Q: What does DFT (r2SCAN) give for monoclinic AgSbOSe in P2_1?
A: The mean Bader basin volume (Ag) is 20.6 Å³, the mean Bader basin volume (Sb) is 24.0 Å³, the mean Bader basin volume (O) is 15.8 Å³ and the mean Bader basin volume (Se) is 29.5 Å³.

Q: What does r2SCAN+rVV10 with HSE06 band edges give for F at the Cl position in monoclinic Hg2PBrCl in C2/m (chemical potential limit: equilibrium with host decomposition phases)?
A: The formation energy with Fermi level at valence band top (charge 0) is 1.05 eV, the formation energy with Fermi level at valence band top (charge -1) is 3.72 eV and the formation energy with Fermi level at valence band top (charge -2) is 5.02 eV.